Calculated properties

Ni3CoSe8 (C2/m) by r2SCAN+rVV10 → plasma frequency ω_p 3.16 eV, v_F,rms 5.03 ×10⁵ m/s, product of resistivity and mean free path 27.7 ×10⁻¹⁶ Ω m², ħω_p,min 2.82 eV, max. plasma freq. 3.34 eV, figure of merit ρλ along the optimal transport axis 26.6 ×10⁻¹⁶ Ω m²
Mn2FeZn (P4/mmm) by PBEsol → lowest zone-center optical phonon frequency (negative if imaginary) 121.0 cm^-1
AgZn(SeO4)2 (C2/m) by r²SCAN → total magnetic moment per atom 0.00 μB per atom
CaLu2O4 (Fd-3m), 600 K by r²SCAN → cutoff frequency for 50% of the phonon heat transport 47 cm^-1, cutoff frequency for 90% of the phonon heat transport 102 cm^-1
Mg4Ir7As6 (Im-3m) by r²SCAN → average linear thermal expansion coefficient at 100 K 7.3 10⁻⁶/K, average linear thermal expansion coefficient at 200 K 10.0 10⁻⁶/K, average linear thermal expansion coefficient at room temperature 10.7 10⁻⁶/K, average linear thermal expansion coefficient at 400 K 11.0 10⁻⁶/K, average linear thermal expansion coefficient at 500 K 11.2 10⁻⁶/K, average linear thermal expansion coefficient at 700 K 11.3 10⁻⁶/K
SC16 GaAs (Pa-3), +1% uniaxial strain along [110] by GFN1-xTB (tight binding) → energy relative to the unstrained structure 0.556 meV per atom, uniaxial stress (tension positive) 0.790 GPa
Ba2Sr2Fe4O11 (Cmmm), 300 K by r2SCAN+U (remark: metallic, and in good metals electrons carry most of the heat; the lattice part leaves out scattering by electrons, so may be too high) → lattice contribution to the thermal conductivity parallel to a 3.3 W/mK, lattice thermal conductivity κ_l in the b direction 3.3 W/mK, lattice thermal conductivity κ_l in the c direction 4.7 W/mK
InGa3N2As2 (R3m), (11-20) surface, 7.2 Å film by HSE06 → computed E_g^dir 1.079 eV
Ag3Sc3HfS8 (C2/m) by r²SCAN → stiffness coefficient c11 135 GPa, stiffness coefficient c12 37.2 GPa, stiffness coefficient c13 52.1 GPa, stiffness coefficient c22 111 GPa, stiffness coefficient c23 26.7 GPa, stiffness coefficient c33 86.8 GPa
AgGaSiS4 (I-4) by r²SCAN → stiffness coefficient c16 -1.4 GPa
double perovskite Sr2InReO6 by r²SCAN → effective density of states at the valence band edge at room temperature 1.1e+20 cm^-3, separation of the two highest valence bands in the VBM spin channel 0.00 eV, absolute VBM↑–VBM↓ separation 2.58 eV
NbPt2 (Immm) by r²SCAN → bare conduction-electron plasma energy E_p 6.35 eV, smallest principal Drude plasma energy ħω_p 3.82 eV, lowest bulk plasmon energy 12.64 eV, absorptance averaged over the solar spectrum in the opaque limit 40 %, T_lum (film thickness 10 nm) 18 %, hyperbolic bandwidth 0.00 eV